First-principles data

crystal	space group	theory	result	measured
B2 HfPt	Pm-3m	DFT-r2SCAN	hull distance 212 meV/atom; E_coh 7.03 eV/atom; D(E_F) 0.71 per eV per atom; unrenormalised electronic heat capacity coefficient 3.34 mJ/(mol K²); theoretical density 17.03 g/cm³; heat of formation with spin-orbit effects included -0.998 eV/atom	HfPt (phase not stated): formation enthalpy -226.7 kJ/mol (crystal structure not reported)
Y₄GeSe₃	I4/mmm	DFT-r2SCAN	hull distance 0.0 meV/atom; E_coh 5.37 eV/atom; D(E_F) 0.33 per eV per atom; unrenormalised electronic heat capacity coefficient 6.24 mJ/(mol K²); theoretical density 5.66 g/cm³	-
LaFe3Si2	P63/mmc	DFT-r2SCAN	hull distance 0.0 meV/atom; E_coh 5.00 eV/atom; D(E_F) 0.51 per eV per atom; unrenormalised electronic heat capacity coefficient 7.14 mJ/(mol K²); theoretical density 6.14 g/cm³	-
Ni₆Zn₂C	Fm3̄m	DFT-r2SCAN	hull distance 0.0 meV/atom; E_coh 4.45 eV/atom; D(E_F) 0.12 per eV per atom; unrenormalised electronic heat capacity coefficient 2.61 mJ/(mol K²); theoretical density 8.71 g/cm³	-